Calculated properties

With r2SCAN and r2SCAN+rVV10, we obtain for BeCN2 in Cm a maximum Pockels coefficient r_max of 5.36 pm/V, a maximum electro-optic figure of merit n³r of 57.0 pm/V and a largest n³r divided by the dielectric constant along the field of 7.86 pm/V. With r2SCAN + SOC, we obtain for double perovskite Sr2AlTaO6 in Fm-3m a spin-splitting parameter α of the conduction band of 0.00 eV Å. With DFT-r2SCAN, we obtain for TiTaNb3 in C2/m a Ti 3d PDOS per atom integrated over occupied states of 2.7, a band center ε_3d − EF of occupied Ti states of -1.25 eV, a Ta 5d PDOS per atom integrated over occupied states of 4.0, a band center ε_5d − EF of occupied Ta states of -1.70 eV, a Nb 4d PDOS per atom integrated over occupied states of 4.4 and a band center ε_4d − EF of occupied Nb states of -1.63 eV. Calculations on AgAuZrHf(110) in P4mm (7.3 Å film) with SCAN+rVV10 yield a vacuum work function of 4.4 eV.